First-principles data

With r2SCAN+rVV10, we obtain for Ho3 Na4 Se8 Tm1 (R3̄m, #166) an electron effective mass for density of states calculations of 1.1 m_e, a CB effective density of states at 300 K of 2.9e+19 cm⁻³, an energy separation to the next conduction band of 0.01 eV, a hole effective mass mp* of 0.72 m_e, a valence-band density-of-states effective mass of 1.4 m_e and a Nv at 300 K of 4.3e+19 cm⁻³. Calculations on Ba3 Ca1 N6 P2 (P3̄m1, #164) with r2SCAN yield an electron effective mass for density of states calculations of 0.52 m_e, a CB effective density of states at 300 K of 9.4e+18 cm⁻³, an energy separation to the next conduction band of 1.62 eV, a hole effective mass mp* of 1.0 m_e, a valence-band density-of-states effective mass of 1.6 m_e and a Nv at 300 K of 5.1e+19 cm⁻³. With r2SCAN+rVV10, we obtain for C6H4N2O4 (P21/c) an electron effective mass for density of states calculations of 6.3 m_e, a CB effective density of states at 300 K of 4e+20 cm⁻³, an energy separation to the next conduction band of 0.00 eV, a hole effective mass mp* of 6.9 m_e, a valence-band density-of-states effective mass of 12 m_e and a Nv at 300 K of 1e+21 cm⁻³. With r2SCAN+U, we obtain for Fe2 Mn1 O12 P3 (Pm, #6) an electron effective mass for density of states calculations of 3.7 m_e, a CB effective density of states at 300 K of 1.8e+20 cm⁻³, an energy distance to the next-lowest conduction band with the same spin orientation of 0.02 eV, a hole effective mass mp* of 1.7 m_e, a valence-band density-of-states effective mass of 2.5 m_e and a Nv at 300 K of 9.9e+19 cm⁻³.